DFT results

- triclinic Cu2SrSiS3Se [P1], (001) in-plane biaxial strain of -0.8%: DFT (PBEsol) lowest optical phonon at the zone centre (negative if imaginary) 34.96 cm⁻¹, mean electronic relative permittivity 7.111, long-wavelength refractive index (mean over directions) 2.667
- trigonal Ga2V3NbC2 [P3m1]: DFT (r2SCAN) absorption of a small sphere in water (400 to 700 nm) 11 μm²/μm³, absorption of a small sphere in water (700 to 1350 nm) 5.5 μm²/μm³